DFT results

LiRhGa2 (Fm-3m) by WC -> volume of the unit cell (16 atoms) 218.6 Å³, volume per atom 13.66 Å³
Ho2S3 (Pnma) by r²SCAN -> volume of the unit cell (20 atoms) 424.0 Å³, volume per atom 21.20 Å³
Ag₂HgGeO₄ (Aem2) by MACE-MPA-0 (machine-learned potential) -> volume of the unit cell (Z = 4) 514.8 Å³
Mn₅Fe₂Co₃ (P4/mmm) by PET-OMat-S (machine-learned potential) -> volume of the unit cell 113.0 Å³, number of formula units Z 1
Cd₂ZnTe₂Se (Cmc2₁) by HSE06+D3 -> volume of the unit cell (Z = 4) 703.2 Å³, volume per atom 29.30 Å³
CsBi4Te6 (C2/m) by BLYP (remark: it relaxed far from the starting structure) -> volume of the unit cell 3820 Å³, number of atoms in the cell 88, volume per atom 43.41 Å³
LaCuRe₂O₆ (R32) by HSE06 -> volume of the unit cell (hexagonal axes, Z = 3) 353.4 Å³
LuIn₃O₆ (Ia-3) by r²SCAN -> volume of the unit cell 1070 Å³, number of formula units Z 8
GeSi3 (C2/m) by GFN1-xTB (tight binding) -> volume of the unit cell (16 atoms) 360.5 Å³
Tl(IO₃)₃ (R-3) by r2SCAN+rVV10 -> volume of the unit cell (hexagonal axes, 78 atoms) 1184 Å³
Hf₂SeSTe₂ (C2/m) by rev-vdW-DF2 -> volume of the unit cell 645.4 Å³, number of formula units Z 4, volume per atom 26.89 Å³
cubic EuTiO₃ by vdW-DF-cx -> volume of the unit cell 58.70 Å³, number of atoms in the cell 5
TaNbO₅ (I4mm) by PBEsol -> volume of the unit cell (14 atoms) 263.0 Å³
Ir₃TeSe₅ (Cm) by PBEsol -> volume of the unit cell 357.3 Å³, number of formula units Z 2
InHSe (P-1) by rVV10 -> volume of the unit cell 149.5 Å³, number of formula units Z 2
CoAgSn6 (R-3) by r²SCAN -> volume of the unit cell (hexagonal axes) 582.6 Å³, number of atoms in the cell 24
Ca2Ag3AuAl4 (P-4m2) by r²SCAN -> volume of the unit cell 205.7 Å³, number of formula units Z 1, volume per atom 20.57 Å³
gray As by LDA -> volume of the unit cell (hexagonal axes) 122.5 Å³, number of atoms in the cell 6
NaLaSn₂O₆ (I-42m) by SevenNet-l3i5 (machine-learned potential) -> volume of the unit cell 266.6 Å³, number of formula units Z 2, volume per atom 13.33 Å³
NiSi₂ (Fm-3m) by r²SCAN -> volume of the unit cell (12 atoms) 156.0 Å³, volume per atom 13.00 Å³
CaGa₂S₄ (P2₁/c) by HSE06 -> volume of the unit cell (56 atoms) 1288 Å³
Gd₂Pt₃Ge₂ (Pbam) by PBE+U -> volume of the unit cell (Z = 2) 268.1 Å³
Nb2O5 (Cmmm) by r²SCAN -> volume of the unit cell (Z = 2) 193.4 Å³
BaPt2Si (Pmmn) by r²SCAN -> volume of the unit cell (Z = 2) 183.9 Å³
YAgZnAl₂ (I4mm) by N12 -> volume of the unit cell 187.8 Å³, number of atoms in the cell 10
PbHg2STe2 (P3m1) by PBEsol -> volume of the unit cell (6 atoms) 205.0 Å³
Al6ON5Cl (Cc) by r2SCAN+rVV10 -> volume of the unit cell (Z = 4) 627.1 Å³
CdSnBi (C2/m) by r²SCAN -> volume of the unit cell 425.9 Å³, number of atoms in the cell 12, volume per atom 35.49 Å³
In₅N₄Sb (R3m) by HSE06 -> volume of the unit cell (hexagonal axes) 554.9 Å³, number of formula units Z 3, volume per atom 18.50 Å³
TiTa2B4 (Immm) by LDA -> volume of the unit cell (14 atoms) 136.5 Å³
Ti5Al3 (Cmmm) by PET-OMAD-S (machine-learned potential) -> volume of the unit cell (Z = 2) 256.2 Å³
NbMo5N6 (C2/m) by PET-OMat-S (machine-learned potential) -> volume of the unit cell 245.1 Å³, number of formula units Z 2